r²SCAN run on SrZn2MoN4 [P3121] finished: net moment = 0.00 μB per atom
r2SCAN+rVV10 run on Bi2SeS2 [Immm, No. 71] finished: hole mass (along b) = 0.13 m_e, hole mass (along c) = 0.79 m_e, hole mass (along a) = 0.84 m_e
r2SCAN+rVV10, against HSE06's band edges run on indium(III) phosphide, Cr_In finished: defect's donor level, below the conduction-band bottom = 0.99 eV, defect's acceptor level, above the valence-band top = 1.06 eV, defect's deepest level, from the nearer band edge = 0.43 eV, peak of the defect's emission = 0.74 eV, defect's classical barrier to capture = 0.56 eV
r2SCAN+rVV10 with HSE06 band edges run on molybdenum(IV) sulfide [P6_3/mmc, No. 194], Nb_Mo, at the chemical potential limit most favorable to the defect (remark: further charges may be stable; The perfect crystal gains by a distortion that a defect or a carrier set off in another calculation, so it is probably unstable at 0 K, and these numbers are for the undistorted form) finished: formation energy with Fermi level in mid gap = -0.01 eV